Q: What does r²SCAN give for CaPt2In7 in Fmmm?
A: The D(E) averaged from about 0.4 eV below to about 0.4 eV above EF is 0.338 states/eV per atom.

Q: What does PBEsol+DMFT give for rhombohedral ZnNiCl6 in R-3, No. 148?
A: The maximum dynamically screened moment of a d shell in the paramagnetic state is 0.000 μ_B and the largest instantaneous d-electron local moment is 1.182 μ_B.

Q: What does r2SCAN with HSE06 band edges give for a fluorine dopant on a sulfur site in wurtz-stannite GaCd2AgS4 (4b lattice site, (x, y, z) = (0.23, 0.67, 0.61), growth limit where this defect forms most easily)?
A: The formation energy at the VBM for charge state +1 is -0.16 eV and the formation energy at the VBM for charge state -1 is 3.79 eV.

Task: estimate the HSE06 result for LiNbO3-type SnMgO3.
Answer: calculated smallest direct gap 4.36 eV, density 5.73 g/cm^3 and decomposition energy ΔEd (compound minus competing phases) 13 meV per atom